Simulation summary

formula & symmetry & theory & result \\
\hline
Tl2SCl6 & No. 225 & r²SCAN+rVV10 & unit cell volume (36 atoms) 899.6 Å³ \\
Ru3Pt & No. 187 & r2SCAN & conventional cell volume (4 atoms) 55.88 Å³ \\
TiZrCrMo3 & No. 160 & HISS & volume of the conventional unit cell (hexagonal axes, Z = 3) 295.3 Å³; volume per atom 16.41 Å³ \\
SrPdAuSn2 & No. 129 & PBEsol & volume of the unit cell (10 atoms) 234.5 Å³ \\